First-principles data

CsNaCdTe2 [I-4m2]
functional: r2SCAN meta-GGA
unit cell volume (Z = 2): 368.9 Å³
volume per atom: 36.89 Å³

Sn$_{4}$CuNi$_{2}$Co [P3m1, no. 156]
functional: r2SCAN meta-GGA
volume of the conventional unit cell: 138.3 Å³
number of formula units Z: 1

Tl$_{5}$Si$_{2}$ [Imma, no. 74]
functional: r2SCAN meta-GGA
volume of the conventional unit cell: 3823 Å³
number of formula units Z: 20

Ag$_{3}$Co$_{4}$Ir [P3m1, no. 156]
functional: r2SCAN meta-GGA
volume of the unit cell (Z = 1): 110.0 Å³

MgAl3 [Pm-3m]
functional: r2SCAN meta-GGA
unit cell volume (Z = 1): 69.12 Å³

Cu$_{2}$LiAs [F$\bar{4}$3m, no. 216]
functional: DFT (PBEsol)
unit cell volume: 203.0 Å³
number of atoms in the cell: 16

V$_{2}$NiO$_{6}$ [Cmmm, no. 65]
functional: SevenNet-0 (machine-learned potential)
conventional cell volume: 371.2 Å³
number of formula units Z: 4

CoLiF$_{4}$ [P2$_{1}$/c, no. 14]
functional: r2SCAN+U
cell volume V (12 atoms): 127.8 Å³

PdNi2In [P4/mmm]
functional: DFT (PBEsol)
volume of the unit cell: 54.43 Å³
number of atoms in the cell: 4

Be$_{2}$LiNa$_{3}$F$_{8}$ [P2$_{1}$/c, no. 14]
functional: r2SCAN meta-GGA
conventional cell volume: 590.2 Å³
number of atoms in the cell: 56

Cu$_{2}$Nb$_{3}$ [I4/mmm, no. 139]
functional: PET-MAD-S 1.6 (machine-learned potential)
volume of the unit cell (10 atoms): 156.6 Å³

Be$_{2}$Ru$_{3}$Th [P6/mmm, no. 191]
functional: DFT (PBEsol)
unit cell volume (Z = 1): 86.94 Å³
volume per atom: 14.49 Å³

MoScLa$_{2}$ [Pmm2, no. 25]
functional: DFT-LDA
unit-cell volume (Z = 1): 91.79 Å³
volume per atom: 22.95 Å³

BP [P6$_{3}$/mmc, no. 194]
functional: DFT (PBEsol)
volume of the conventional unit cell (4 atoms): 40.46 Å³

CrB-type YCo [Cmcm]
functional: r2SCAN meta-GGA
volume of the conventional unit cell: 167.4 Å³
number of formula units Z: 4

La$_{2}$BaGeSe$_{2}$ [Pmma, no. 51]
functional: r2SCAN+rVV10
unit cell volume (Z = 4): 756.7 Å³
volume per atom: 31.53 Å³

CaLi2 [I4/mmm]
functional: DFT (PBEsol)
remark: doubtful
unit-cell volume (Z = 2): 163.6 Å³
volume per atom: 27.27 Å³

CuO [R3m, no. 160]
functional: HSE06 hybrid DFT
cell volume (hexagonal axes, 18 atoms): 201.4 Å³
volume per atom: 11.19 Å³

Co$_{3}$FeSr$_{4}$N$_{8}$ [Cm, no. 8]
functional: DFT (PBEsol)
cell volume (Z = 2): 433.4 Å³

Ta2Cl [C2/m]
functional: PW91
unit cell volume (Z = 2): 109.4 Å³
volume per atom: 18.23 Å³

Sn$_{2}$Ni$_{3}$Pt$_{3}$ [P$\bar{4}$m2, no. 115]
functional: vdW-DF-C09
unit-cell volume: 117.0 Å³
number of atoms in the cell: 8

ZnMgSi$_{2}$Sb$_{3}$P [P1, no. 1]
functional: r2SCAN meta-GGA
volume of the unit cell (8 atoms): 210.4 Å³

Al$_{6}$Co$_{2}$RhRu$_{3}$ [Cmmm, no. 65]
functional: PET-OMat-S (machine-learned potential)
unit-cell volume (Z = 2): 310.6 Å³
volume per atom: 12.94 Å³

VCdInBr$_{6}$ [P312, no. 149]
functional: DFT (PBEsol)
volume of the unit cell: 273.4 Å³
number of atoms in the cell: 9

GaHf$_{2}$In$_{3}$Pd$_{6}$ [Cmmm, no. 65]
functional: DFT (PBEsol)
unit cell volume (24 atoms): 407.4 Å³

PtRuW$_{2}$ [P4/mmm, no. 123]
functional: DFT-LDA
unit cell volume (Z = 1): 58.00 Å³

Ir3NiSi4 [R3]
functional: DFT (PBE)
cell volume V (hexagonal axes, 24 atoms): 314.8 Å³

Zr3FeCu [C2/m]
functional: PET-OMat-S (machine-learned potential)
remark: doubtful
volume of the conventional unit cell (Z = 4): 374.3 Å³
volume per atom: 18.72 Å³

Os11IrSi12 [P1]
functional: r2SCAN meta-GGA
volume of the unit cell (Z = 1): 324.0 Å³

Rh$_{2}$Ni$_{2}$Zr$_{2}$HfAs$_{4}$ [Pm, no. 6]
functional: r2SCAN meta-GGA
conventional cell volume (Z = 1): 183.9 Å³
volume per atom: 16.72 Å³

MgS$_{2}$O$_{6}$ [R$\bar{3}$, no. 148]
functional: DFT (PBE)
volume of the unit cell (hexagonal axes): 378.5 Å³
number of formula units Z: 3

CoMn$_{2}$ [P$\bar{3}$m1, no. 164]
functional: r2SCAN meta-GGA
remark: doubtful
cell volume V: 76.50 Å³
number of atoms in the cell: 6